Simulation summary

At the DFT (r2SCAN) level, Be5Te3Se2 (I-4m2) shows a K/G of 1.41, a longitudinal wave velocity of 5.20 km s⁻¹, a shear wave velocity of 3.14 km s⁻¹, an average sound velocity of 3.47 km s⁻¹, a Debye characteristic temperature of 378 K and a minimum phonon thermal conductivity of 0.86 W/m·K.

At the TPSS level, Fe2P2O7 (C2/m) (-0.5% uniaxial strain along [010]) shows a max. atomic spin moment ms of 3.624 Bohr magnetons.

At the DFT (PBEsol) level, the (11-20) surface of Ba2RhNi2 (R-3m) (4.2 Å film) shows an average nearest-neighbour interatomic distance of 2.475 Å, a slab thickness between the outermost nuclei of 2.815 Å and a shortest nearest-neighbor distance of 2.366 Å.

At the DFT (r2SCAN) level, a (112̄0)-oriented surface of BaFGeIn (P3m1, no. 156) shows a valence band maximum below the vacuum level of 3.7 eV.

According to DFT (r2SCAN), ScMgPdCu (F-43m) has a modulus of elasticity in shear of 36.2 GPa, an E-modulus of 96.8 GPa, a Poisson's coefficient ν of 0.34, a crystal density of 6.02 g cm⁻³, an inverse volume compressibility of 99.2 GPa and a universal anisotropy factor AU of 0.36.

At the r2SCAN+rVV10 level, CdSnAsP (R3m) shows an optical dielectric constant (real part, 633 nm) of 11 and an imaginary permittivity ε″ at 633 nm of 7.7.

At the MACE-MPA-0 (machine-learned potential) level, Ge₂S₅TeZr (Cm, no. 8) (remark: doubtful: it includes the strain energy of another functional's geometry) shows a formation energy per atom of -0.5 eV/atom.

At the r2SCAN+rVV10 level, AcCl₄Cu (I4₁/a, no. 88) shows an energy offset between the first and second valence bands of 0.00 eV.